{"formula": "Cs2RuO2F4", "sg": "#12", "case": "99Ru Mössbauer parameters", "xc": "r2SCAN", "Ru IS vs. Ru metal [mm/s]": 0.12, "Ru Mössbauer quadrupole coupling constant e²qQ [mm/s]": -0.99, "principal component of the electric field gradient at the ruthenium site [×10²¹ V/m²]": -12.8, "EFG asymmetry (Ru)": 0.05}
{"formula": "Ba3Ru2Sn7", "sg": "Cmmm", "case": "99Ru Mössbauer spectrum", "xc": "r2SCAN", "Ru IS vs. Ru metal [mm/s]": -0.49, "Ru Mössbauer quadrupole coupling constant e²qQ [mm/s]": 0.19, "principal component of the electric field gradient at the ruthenium site [×10²¹ V/m²]": 2.51, "EFG asymmetry (Ru)": 0.16}
{"formula": "Ta2RuPt6", "sg": "#12", "case": "99Ru Mössbauer parameters", "xc": "r2SCAN", "Ru IS vs. Ru metal [mm/s]": -0.24, "Ru Mössbauer quadrupole coupling constant e²qQ [mm/s]": -0.38, "principal component of the electric field gradient at the ruthenium site [×10²¹ V/m²]": -4.90, "EFG asymmetry (Ru)": 0.39}
{"formula": "PaRu3", "sg": "#221", "case": "99Ru Mössbauer parameters", "xc": "r2SCAN", "Ru IS vs. Ru metal [mm/s]": -0.05, "Ru Mössbauer quadrupole coupling constant e²qQ [mm/s]": -0.74, "principal component of the electric field gradient at the ruthenium site [×10²¹ V/m²]": -9.56, "EFG asymmetry (Ru)": 0.00}
{"formula": "La4RuTe3", "sg": "#13", "case": "99Ru Mössbauer parameters", "xc": "r²SCAN+rVV10", "Ru IS vs. Ru metal [mm/s]": 0.47, "Ru Mössbauer quadrupole coupling constant e²qQ [mm/s]": -1.71, "principal component of the electric field gradient at the ruthenium site [×10²¹ V/m²]": -22.1, "EFG asymmetry (Ru)": 0.04}
{"formula": "Na2Ru(OH)6", "sg": "#147", "case": "99Ru Mössbauer parameters", "xc": "r²SCAN+rVV10", "Ru IS vs. Ru metal [mm/s]": -0.25, "Ru Mössbauer quadrupole coupling constant e²qQ [mm/s]": -1.82, "principal component of the electric field gradient at the ruthenium site [×10²¹ V/m²]": -23.5, "EFG asymmetry (Ru)": 0.02}
{"formula": "C16H18RuS2", "sg": "#2", "case": "99Ru Mössbauer parameters", "xc": "r²SCAN+rVV10", "Ru IS vs. Ru metal [mm/s]": -0.54, "Ru Mössbauer quadrupole coupling constant e²qQ [mm/s]": 0.33, "principal component of the electric field gradient at the ruthenium site [×10²¹ V/m²]": 4.20, "EFG asymmetry (Ru)": 0.97}
{"formula": "Y6RuSn2", "sg": "#189", "case": "99Ru Mössbauer parameters", "xc": "r2SCAN", "Ru IS vs. Ru metal [mm/s]": 0.14, "Ru Mössbauer quadrupole coupling constant e²qQ [mm/s]": 0.52, "principal component of the electric field gradient at the ruthenium site [×10²¹ V/m²]": 6.68, "EFG asymmetry (Ru)": 0.00}
{"formula": "HoRuSi", "sg": "#62", "case": "99Ru Mössbauer parameters", "xc": "r2SCAN", "Ru IS vs. Ru metal [mm/s]": -0.23, "Ru Mössbauer quadrupole coupling constant e²qQ [mm/s]": 0.52, "principal component of the electric field gradient at the ruthenium site [×10²¹ V/m²]": 6.73, "EFG asymmetry (Ru)": 0.19}
{"formula": "LiSrRu2O8", "sg": "#12", "case": "99Ru Mössbauer parameters", "xc": "r2SCAN", "Ru IS vs. Ru metal [mm/s]": 0.61, "Ru Mössbauer quadrupole coupling constant e²qQ [mm/s]": -0.22, "principal component of the electric field gradient at the ruthenium site [×10²¹ V/m²]": -2.90, "EFG asymmetry (Ru)": 0.38}
{"formula": "ScRuCu4", "sg": "#216", "case": "99Ru Mössbauer parameters", "xc": "r2SCAN", "Ru IS vs. Ru metal [mm/s]": -0.38, "Ru Mössbauer quadrupole coupling constant e²qQ [mm/s]": 0.00}
{"formula": "Mg8RuAu2", "sg": "Immm", "case": "99Ru Mössbauer spectrum", "xc": "r2SCAN", "Ru IS vs. Ru metal [mm/s]": -0.47, "Ru Mössbauer quadrupole coupling constant e²qQ [mm/s]": 0.41, "principal component of the electric field gradient at the ruthenium site [×10²¹ V/m²]": 5.33, "EFG asymmetry (Ru)": 0.92}
{"formula": "CaRu2CP", "sg": "Cmcm", "case": "99Ru Mössbauer spectrum", "xc": "r2SCAN", "Ru IS vs. Ru metal [mm/s]": -0.25, "Ru Mössbauer quadrupole coupling constant e²qQ [mm/s]": -0.58, "principal component of the electric field gradient at the ruthenium site [×10²¹ V/m²]": -7.47, "EFG asymmetry (Ru)": 0.89}
{"formula": "Ho4RuBr5", "sg": "#134", "case": "99Ru Mössbauer parameters", "xc": "r²SCAN+rVV10", "Ru IS vs. Ru metal [mm/s]": 0.22, "Ru Mössbauer quadrupole coupling constant e²qQ [mm/s]": -0.06, "principal component of the electric field gradient at the ruthenium site [×10²¹ V/m²]": -0.83, "EFG asymmetry (Ru)": 0.34}
{"formula": "Sc3TaRu4", "sg": "#139", "case": "99Ru Mössbauer parameters", "xc": "r2SCAN", "Ru IS vs. Ru metal [mm/s]": -0.08, "Ru Mössbauer quadrupole coupling constant e²qQ [mm/s]": -0.04, "principal component of the electric field gradient at the ruthenium site [×10²¹ V/m²]": -0.57, "EFG asymmetry (Ru)": 0.39}
{"formula": "TaRu2Zn", "sg": "#123", "case": "99Ru Mössbauer parameters", "xc": "r2SCAN", "Ru IS vs. Ru metal [mm/s]": -0.28, "Ru Mössbauer quadrupole coupling constant e²qQ [mm/s]": -0.51, "principal component of the electric field gradient at the ruthenium site [×10²¹ V/m²]": -6.59, "EFG asymmetry (Ru)": 0.38}